DFT results

Q: What does r²SCAN give for Bi14CrO24 (space group P1, No. 1)?
A: The volume of the unit cell is 654.4 Å³, the number of formula units Z is 1 and the volume per atom is 16.78 Å³.

Q: What does r²SCAN give for MgHg2Zn2Se5 (space group I-4m2, No. 119)?
A: The volume of the unit cell (20 atoms) is 520.0 Å³.

Task: estimate the GGA-PBEsol result for NiCuIn (space group I4mm, No. 107).
Answer: cell volume 83.04 Å³ and number of formula units Z 2

Task: estimate the PET-OMat-S (machine-learned potential) result for NdAlO3 (space group R-3c, No. 167).
Answer: unit cell volume (hexagonal axes) 325.8 Å³ and number of atoms in the cell 30